Mg2STe (space group P4/mmm, no. 123) | r2SCAN meta-GGA | conventional cell volume: 88.60 Å³ | number of atoms in the cell: 4 | volume per atom: 22.15 Å³
MnSnCl6 (space group P312) | GGA-PBEsol (remark: not the ground state) | unit cell volume (8 atoms): 182.4 Å³
wurtzite CuI | GFN1-xTB (tight binding) | volume of the conventional unit cell: 118.9 Å³ | number of formula units Z: 2
Ni3SnSe4 (nickel tin selenide) (space group Amm2, no. 38) | r2SCAN meta-GGA | volume of the unit cell (16 atoms): 334.1 Å³
HfSe3 (space group P21/m) | rev-vdW-DF2 | unit cell volume (Z = 2): 187.4 Å³
In3Al2GaSb6 (indium aluminum gallium antimonide) (space group C2/m, no. 12) | HSE06 hybrid DFT | cell volume (Z = 2): 615.8 Å³
NaLuF4 (sodium lutetium fluoride) (space group P2_1/m, no. 11) | r2SCAN meta-GGA | unit cell volume (12 atoms): 161.8 Å³ | volume per atom: 13.48 Å³
Pb6Te2SSe3 (space group Cm, no. 8) | PET-OMAD-S (machine-learned potential) | unit cell volume (24 atoms): 724.0 Å³
LuVNi2Sb2 (lutetium vanadium nickel antimonide) (space group I-42d, no. 122) | r2SCAN meta-GGA | unit cell volume (24 atoms): 448.1 Å³
CsLaIn2Cl6 (cesium lanthanum indium chloride) (space group R3, no. 146) | GGA-PBEsol | unit cell volume (hexagonal axes, Z = 3): 1090 Å³
Li4Br3Cl (space group Pm-3m, no. 221) | PET-OMAD-S (machine-learned potential) | cell volume V: 152.1 Å³ | number of atoms in the cell: 8
intermetallic Sc3YAl8 (space group P3m1, no. 156) | r²SCAN+SOC | unit cell volume: 222.6 Å³ | number of formula units Z: 1 | volume per atom: 18.55 Å³
CoCrZrO5 (cobalt chromium zirconium oxide) (space group P-1, no. 2) | r²SCAN+U | volume of the conventional unit cell: 332.2 Å³ | number of atoms in the cell: 32
intermetallic Sc8Zr2ZnHg (space group I4/mmm, no. 139) | DFT-LDA | volume of the conventional unit cell: 504.9 Å³ | number of formula units Z: 2
Sn4C2PSe (space group Amm2, no. 38) | r2SCAN meta-GGA | volume of the conventional unit cell: 291.3 Å³ | number of atoms in the cell: 16
Pt2GeSi (space group Pmc2_1, no. 26) | GGA-PBE | volume of the unit cell (8 atoms): 129.4 Å³
Te5Se (space group C2) | PBEsol+D3(BJ) (remark: doubtful: it relaxed to a cell whose proportions differ from the given one's by over 8%) | unit cell volume: 343.3 Å³ | number of formula units Z: 2
ZnGa6SiN8 (space group P-42m, no. 111) | GFN1-xTB (tight binding) | unit cell volume: 204.0 Å³ | number of formula units Z: 1
TaGaP (tantalum gallium phosphide) (space group P4/nmm, no. 129) | HSE03 | cell volume: 94.83 Å³ | number of atoms in the cell: 6
LaNb3O8 (lanthanum niobium oxide) (space group Amm2, no. 38) | r2SCAN meta-GGA | unit cell volume: 319.4 Å³ | number of atoms in the cell: 24
Hf3PtSe8 (hafnium platinum selenide) (space group P1, no. 1) | r²SCAN+D3(BJ) | volume of the unit cell (Z = 2): 583.8 Å³ | volume per atom: 24.33 Å³
monoclinic GaTe | SevenNet-l3i5+D3(BJ) (machine-learned potential) | conventional cell volume (Z = 12): 692.5 Å³ | volume per atom: 28.85 Å³
MgZn3O4 (space group P3m1) | MACE-MPA-0 (machine-learned potential) | unit cell volume (16 atoms): 197.5 Å³
TiTe (titanium telluride) (space group P-6m2, no. 187) | PET-OMat-S (machine-learned potential) | conventional cell volume: 42.82 Å³ | number of atoms in the cell: 2
HfZr3O8 (space group P-4m2) | MACE-MPA-0 (machine-learned potential) | conventional cell volume: 139.8 Å³ | number of atoms in the cell: 12 | volume per atom: 11.65 Å³
VO(OH) (space group Pmn2_1, no. 31) | r²SCAN+D4 | unit cell volume (8 atoms): 64.40 Å³
CaScS2 (calcium scandium sulfide) (space group R-3m, no. 166) | DFT-LDA | cell volume V (hexagonal axes): 224.2 Å³ | number of formula units Z: 3 | volume per atom: 18.68 Å³
Hf5O2N5 (space group C2/m, no. 12) | r2SCAN meta-GGA | cell volume (24 atoms): 277.9 Å³
intermetallic ScRe (space group Pm-3m, no. 221) | GGA-PBE | unit-cell volume: 34.46 Å³ | number of atoms in the cell: 2
Cs4RbCuSb2 (space group R-3m) | r2SCAN meta-GGA | cell volume (hexagonal axes): 1065 Å³ | number of atoms in the cell: 24
Na2TaNbO6 (sodium tantalum niobium oxide) (space group Imm2, no. 44) | MACE-MPA-0 (machine-learned potential) | volume of the unit cell: 257.6 Å³ | number of formula units Z: 2
LuHfGe4 (lutetium hafnium germanide) (space group Pm, no. 6) | GGA-PBEsol (remark: doubtful: it relaxed to a cell whose proportions differ from the given one's by over 8%) | volume of the conventional unit cell (6 atoms): 109.5 Å³